First-principles data

| Formula | Space group | Functional | Heat of formation [eV per atom] |
|---|---|---|---|
| orthorhombic UFeSi | #62 | DFT-r2SCAN | -0.36 |